Crystal & Space group & Functional & Effective mass of electrons [m_e] \\
\hline
Bi4O4Se3 & Amm2 & r2SCAN & 0.46 \\
C8H8N8O7 & P-1 & r²SCAN+rVV10 & 27.00 \\